{"formula": "Al1 K1 O2", "sg": "P63/mmc, No. 194", "lab value": "Al1 K1 O2 (cubic, Fd-3m): refractive index 1.603 (single crystal, at 589 nm)", "xc": "HSE06+BSE", "index of refraction at 589 nm (excitons included)": 1.824}
{"formula": "Ga1 Li1 Ti1 Zn1", "sg": "Pmmm, No. 47", "case": "on the lattice of MgTiZnGa", "xc": "r2SCAN", "electron-phonon coupling parameter": 0.329, "electronic MFP λe (T = 300 K) [nm]": 6.520}
{"formula": "Ba1 F6 Os1", "sg": "R-3m, No. 166", "xc": "AM05", "remark": "doubtful: it includes the strain energy of another functional's geometry", "E_form [eV atom⁻¹]": -2.59}
{"formula": "Ge1 O6 Te2", "sg": "P21/c, No. 14", "case": "point defect Cl_O, site 4e at 0.19 0.09 0.24", "xc": "r²SCAN with HSE06 band edges", "(1+/0) thermodynamic transition level above the valence band edge [eV]": 3.12, "(1+/0) thermodynamic transition level below the conduction band edge [eV]": 2.25, "(0/1-) thermodynamic transition level above the valence band edge [eV]": 4.11, "(0/1-) thermodynamic transition level below the conduction band edge [eV]": 1.27}
{"formula": "Ba2 Cd1 O6 U1", "sg": "Fm-3m, No. 225", "case": "n-type carriers", "xc": "HSE06+SOC", "remark": "The electrons are so heavy that they may hop rather than move in bands, which the calculation assumes", "peak τ-scaled power factor σS²/τ at room temperature [×10¹⁰ W/(m K² s)]": 0.38, "peak τ-scaled power factor σS²/τ at 600 K [×10¹⁰ W/(m K² s)]": 0.19, "peak τ-scaled power factor σS²/τ at 900 K [×10¹⁰ W/(m K² s)]": 0.14}
{"formula": "F6 Hg1 Rb3", "sg": "P21/c, No. 14", "xc": "r2SCAN", "E_form [eV atom⁻¹]": -2.32}
{"formula": "tetragonal AgGaS2(103) on a tetragonal AgAlS2(103) substrate, lattice match 4", "xc": "HSE06", "remark": "not checked against measurements", "valence band lineup (AgGaS2 measured from AgAlS2) [eV]": 0.27, "conduction band lineup (AgGaS2 measured from AgAlS2) [eV]": -0.64}
{"formula": "Cs2 P1 Se5", "sg": "P-1, No. 2", "xc": "HSE06", "Nv*K* for holes (HSE06)": 2.0, "hole mass mh along the lowest-mass direction with the HSE06 hybrid functional [m₀]": 1.23, "largest eigenvalue of the HSE06 hole effective mass tensor [m₀]": 15.82, "HSE06 minimum direct VB1–VB2 splitting near the VBM [eV]": 0.06, "assured hole Fermi surface complexity factor (HSE06)": 2.0, "assured hole density-of-states effective mass (HSE06) [m₀]": 3.41}
{"formula": "cubic diamond (C)", "case": "(Si_C + H_i) complex", "xc": "HSE06", "net magnetic moment of the defect with charge +1 [Bohr magnetons]": 0, "net magnetic moment of the defect with charge -1 [Bohr magnetons]": 0}
{"formula": "GaAlAsSb", "sg": "P3m1", "xc": "r2SCAN", "effective mass of electrons [m₀]": 0.16}
{"formula": "C6H6N4O2", "sg": "P-1, No. 2", "case": "+1% biaxial strain in the (100) plane", "xc": "r²SCAN+D3(BJ)", "distance from nitrogen to the furthest atom in its first coordination sphere [Å]": 1.338, "out-of-plane strain normal to (100) [%]": -0.649}
{"formula": "Ni1 P1 S3", "sg": "C2/m, No. 12", "case": "on the r2SCAN+rVV10 structure", "lab value": "optical gap 1.6 eV (monoclinic)", "xc": "HISS", "computed minimum vertical gap between the valence and conduction bands [eV]": 3.69}
{"formula": "BaSi6ON8", "sg": "Imm2", "case": "C on N's site, site 4d at 0 0.31 0.81", "xc": "r²SCAN with HSE06 band edges", "remark": "further charges may be stable", "no. of unpaired electrons for defect charge 0": 1, "no. of unpaired electrons for defect charge -1": 0.00}
{"formula": "RbLuCoO3", "sg": "Cmcm", "xc": "r²SCAN+U", "VB1–VB2 splitting in the spin channel of the VBM [eV]": 0.13}
{"formula": "Heusler Co2MnSb", "xc": "r2SCAN", "m(Co) [Bohr magnetons]": 1.29, "m(Mn) [Bohr magnetons]": 3.60}
{"formula": "Al2Mo3O12", "sg": "P21/c", "xc": "PBE+U", "cell volume per atom [A^3/atom]": 15.9}
{"formula": "La2CoCuZn", "sg": "P21/m", "xc": "r2SCAN", "width of the photon-energy range with hyperbolic dispersion [eV]": 0.00, "average interband ε₂ between 800 and 2500 nm": 48}
{"formula": "Al3 Ba1 Ga4", "sg": "P4/mmm, No. 123", "case": "point defect Zn_Al (8-fold site), 1 in 12", "xc": "HSE06", "N(E) within ~0.4 eV of EF [states/eV per atom]": 0.245}
{"formula": "ordered Mg0.5Zn1.5Cu", "sg": "Cmcm, No. 63", "xc": "r2SCAN", "width of the photon-energy range with hyperbolic dispersion [eV]": 0.00, "average interband ε₂ between 800 and 2500 nm": 49}
{"formula": "In1 La1 Pd1", "sg": "P-62m, No. 189", "xc": "r2SCAN", "zero-point lattice expansion ΔV/V [% of volume]": 0.31, "average atomic volume at room temperature [A^3/atom]": 24.54, "ρ(300 K) [g cm⁻³]": 8.12, "static-lattice bulk modulus [GPa]": 79, "B(0 K) [GPa]": 79, "B(300 K) [GPa]": 77}
{"formula": "cubic AlSb(110) on a cubic InAs(110) substrate", "lab value": "the interface of InAs with AlSb: valence band offset 0.11 eV (AlSb's edge is the higher, 300 K)", "xc": "HSE06", "valence band lineup (AlSb measured from InAs) [eV]": 0.29}
{"formula": "Eu1 O4 V1", "case": "film with its surfaces parallel to the (001) planes, about 11 Å thick", "xc": "HSE06", "E_vac − E_CBM [eV]": 5.42}
{"formula": "B2 Hf2 Zn1", "sg": "Cmmm, No. 65", "xc": "r2SCAN", "cell volume per atom [A^3/atom]": 13.0}
{"formula": "P-6m2 ZrTe(11-20) on P6222 NbGe2(10-10)", "xc": "r²SCAN+rVV10", "work of separation (WoS) [J/m2]": 2.09, "minimum interfacial distance [Å]": 2.70, "Φ(ZrTe) − Φ(NbGe2) [eV]": -0.11}
{"formula": "GdAu", "sg": "Cmcm", "case": "(001) surface, ending in GdAu over GdAu", "xc": "r2SCAN", "change in distance of the outermost Gd atoms from the slab midplane on relaxation [Å]": -0.07, "change in distance of the outermost Au atoms from the slab midplane on relaxation [Å]": -0.09}
{"formula": "Na3Cu3P2", "sg": "R-3m", "xc": "r²SCAN shifted to the HSE06 gap", "computed energy difference ΔE (absorption onset minus band gap) [eV]": 0.33, "ideal solar conversion efficiency of a 0.5 micron thick PV cell without phonon-assisted absorption [%]": 22.7}
{"formula": "tetragonal YOF", "sg": "P4/nmm", "case": "N on O's site", "xc": "r²SCAN with HSE06 band edges", "emission FWHM at room temperature for electron capture in charge state 0 [eV]": 0.73}
{"formula": "Ag2 Al1 Zn5", "sg": "Pbam, No. 55", "xc": "r2SCAN", "resistivity–mean free path product along the worst axis [×10⁻¹⁶ Ω m²]": 12.1}
{"formula": "Cu1 Li5 O3", "sg": "Cccm, No. 66", "xc": "r2SCAN", "net spin moment [μB per atom]": 0.00}
{"formula": "MnGa2S4", "sg": "I-4", "lab value": "MnGa2S4 (alpha, monoclinic, C2/c): Curie-Weiss temperature -50 K", "xc": "r2SCAN", "ΘCW [K]": -37}
{"formula": "α-Al2O3", "sg": "R-3c, No. 167", "case": "(C_O + Cu_i) complex", "xc": "PBE0", "remark": "C_O–Cu_i(+8) may not be converged; C_O–Cu_i(+7) may not be converged; the host may rearrange around C_O–Cu_i(+7); a level of C_O–Cu_i may be missing", "(8+/7+) thermodynamic transition level above the valence band edge [eV]": 0.59}
{"formula": "Bi1 Cu1 O8 W2", "sg": "P-1, No. 2", "case": "holes", "xc": "r²SCAN+SOC", "remark": "The undoped crystal's own electrons and holes change the coefficient by 10 μV/K or more up to 10¹⁸ per cm³ at 600 K and up to 10¹⁹ at 900 K, and the second set's often at heavier doping and lower temperature too. Those values, of which some even have their sign reversed, hang on the gap, and on giving electrons and holes the same relaxation time. r2SCAN usually makes a gap too narrow. HSE06 gives these bands a gap of 1.81 eV; The holes are so heavy that they may hop rather than move in bands, which the calculation assumes", "Seebeck coefficient at room temperature and a carrier concentration of 1e+18 cm⁻³ [μV/K]": 722, "Seebeck coefficient at room temperature and a carrier concentration of 1e+19 cm⁻³ [μV/K]": 524, "Seebeck coefficient at room temperature and a carrier concentration of 1e+20 cm⁻³ [μV/K]": 326, "Seebeck coefficient at room temperature and a carrier concentration of 1e+21 cm⁻³ [μV/K]": 131}